Al (100) (Fm-3m)/PbSe (100) (Fm-3m) was studied in r²SCAN+rVV10, where its minimum distance across the interface d_min equals 2.72 Å.
Fm-3m TaC(100) on R-3m Bi2Te3(0001) was studied in r²SCAN+rVV10, where its minimum distance across the interface d_min equals 3.07 Å.
Within r²SCAN+rVV10, Ir4Si5 (001) (P21/m)/SrO (100) (Fm-3m) is found to have a minimum distance across the interface d_min of 1.74 Å and a potential step due to the interface dipole of 3.76 eV.
Ti2AlN (0001) (P63/mmc)/MoS2 (0001) (P63/mmc) was studied in r²SCAN+rVV10, where its minimum distance across the interface d_min equals 2.38 Å and its potential step due to the interface dipole equals -0.14 eV.